First-principles data

Compound & Symmetry & Functional & Result \\
\hline
Cs₂Mg₃VF₁₂ & C2/m & r2SCAN+U shifted to the HSE06 gap & refractive index n (λ → ∞) 1.48; high-frequency dielectric constant 2.18; refractive index at 589 nm 1.49; zero-frequency electronic birefringence Δn(0) 0.012; birefringence at a wavelength of 589 nm 0.014; Abbe no. 56 \\
Ba₂LaRuO₆ & R3̄ & r2SCAN shifted to the HSE06 gap & refractive index n (λ → ∞) 2.23; high-frequency dielectric constant 4.99; refractive index at 589 nm 2.35; zero-frequency electronic birefringence Δn(0) 0.027; birefringence at a wavelength of 589 nm 0.045; photon energy hν at the 1 per micron onset of direct absorption 3.00 eV \\
Na₅H₂₉I₂O₂₄ & P1̄ & r2SCAN+rVV10 shifted to the HSE06 gap & refractive index n (λ → ∞) 1.54; high-frequency dielectric constant 2.37; refractive index at 589 nm 1.56; zero-frequency electronic birefringence Δn(0) 0.042; birefringence at a wavelength of 589 nm 0.046; Abbe no. 43 \\
Li₄BeH₆ & Cc & r2SCAN shifted to the HSE06 gap & refractive index n (λ → ∞) 1.71; high-frequency dielectric constant 2.91; refractive index at 589 nm 1.74; zero-frequency electronic birefringence Δn(0) 0.024; birefringence at a wavelength of 589 nm 0.027; Abbe no. 27 \\
CsTbZnTeSe₂ & Cmcm & r2SCAN+rVV10 shifted to the HSE06 gap & refractive index n (λ → ∞) 2.35; high-frequency dielectric constant 5.50; refractive index at 589 nm 2.51; zero-frequency electronic birefringence Δn(0) 0.140; birefringence at a wavelength of 589 nm 0.198; Abbe no. 10 \\
Rb₂K₃NaCl₆ & C2/m & r2SCAN+rVV10 shifted to the HSE06 gap & refractive index n (λ → ∞) 1.55; high-frequency dielectric constant 2.41; refractive index at 589 nm 1.57; zero-frequency electronic birefringence Δn(0) 0.001; birefringence at a wavelength of 589 nm 0.001; Abbe no. 50 \\
Fr(NH3)2NH2 & C2221 & r2SCAN+rVV10 shifted to the HSE06 gap & refractive index n (λ → ∞) 1.63; high-frequency dielectric constant 2.67; refractive index at 589 nm 1.66; zero-frequency electronic birefringence Δn(0) 0.074; birefringence at a wavelength of 589 nm 0.097; Abbe no. 31 \\
SbH & C2/m & r2SCAN+rVV10 shifted to the HSE06 gap & refractive index n (λ → ∞) 2.78; high-frequency dielectric constant 7.74; refractive index at 589 nm 3.38; zero-frequency electronic birefringence Δn(0) 0.763; birefringence at a wavelength of 589 nm 1.353; photon energy hν at the 1 per micron onset of direct absorption 2.36 eV \\